Crystal, Space group, Theory, Single-crystal elastic constant C33 [GPa], Single-crystal elastic constant C44 [GPa], Single-crystal elastic constant C66 [GPa]
hP12-tungsten diboride, P6₃/mmc, r²SCAN+D3, 731, 250, 243